First-principles data

Within r²SCAN, Nd₄O₉Ru₂ (No. 81) is found to have a formation energy of -2.73 eV per atom. Within r²SCAN+rVV10, I₃Tm (No. 12) (remark: 4f levels left out) is found to have an energy above hull of 0.0 meV/atom, a density of 5.53 g/cm³ and a formation energy with spin-orbit coupling of -1.572 eV/atom. Measurements on I3Tm (R-3) find a formation enthalpy of -143.8 kcal/mol, or -1.559 eV/atom (single crystal, 298 K). Measurements on I3Tm (trigonal, R-3) find a density of 5.6 g/cm³.